Calculated properties

In2 La7 Pt2 (Imm2, orthorhombic) | DFT-r2SCAN | ω_p 1.87 eV | root-mean-square Fermi velocity 2.03 ×10⁵ m/s | λ × ρ_0 31.3 ×10⁻¹⁶ Ω m² | min. plasma freq. 1.25 eV | Drude plasma energy (maximum over directions) 2.59 eV | best-axis ρλ 18.1 ×10⁻¹⁶ Ω m²